First-principles data

With r²SCAN+U, we obtain for HgVF6 (space group P-1) a total spin moment of 0.00 μB/formula unit.
Calculations on Li2Tl2HfSe4 (space group P42/nnm) with r²SCAN+rVV10 yield a total spin moment of 0.00 μB/formula unit.
With r2SCAN, we obtain for Mg1 O2 Zn1 (space group I41/amd, #141) a total spin moment of 0.00 μB/formula unit.
With r²SCAN+rVV10, we obtain for Mg3 Ni1 Y1 (space group P21/m, #11) a total spin moment of 0.00 μB/formula unit.
With PBEsol, we obtain for K1 Pr1 S2 (space group R-3m, #166) (remark: other calculations of this phase find no net moment) a total spin moment of 2.0 μB/formula unit.
With r2SCAN, we obtain for Ca2ZnGe2O7 (space group P-421m) a total spin moment of 0.00 μB/formula unit.
With rVV10, we obtain for Fe3P (triiron phosphide) (space group I-4, #82) a total spin moment of 5.5 μB/formula unit.
Calculations on B6 Rh8 Y3 (space group Fmmm, #69) with r2SCAN yield a total spin moment of 0.00 μB/formula unit.
With r²SCAN+U, we obtain for Mg5 Mn1 O8 V2 (space group Pm, #6) a total spin moment of 0.00 μB/formula unit.
With PBEsol, we obtain for Co2 P2 Sr1 (space group I4/mmm, #139) a total spin moment of 0.69 μB/formula unit.
With optB88-vdW, we obtain for Co1 Fe2 Ge1 (space group P4/mmm, #123) a total spin moment of 5.26 μB/formula unit.
Calculations on N4 O9 (space group Amm2, #38) with r²SCAN+D4 yield a total spin moment of 0.00 μB/formula unit.
With r2SCAN, we obtain for Sr3Al5P (space group Amm2) a total spin moment of 0.00 μB/formula unit.
With PBEsol, we obtain for Ag3 Mn2 Ni3 (space group P-4m2, #115) (remark: another spin order may be lower) a total spin moment of 9.36 μB/formula unit.
With PBEsol, we obtain for Au3 Mn1 Ti4 (space group P4/mmm, #123) (remark: another spin order may be lower) a total spin moment of 0.83 μB/formula unit.
Calculations on B6 Cr12 Mn11 (space group Fm-3m, #225) with PBE (remark: another spin order may be lower) yield a total spin moment of 1.02 μB/formula unit.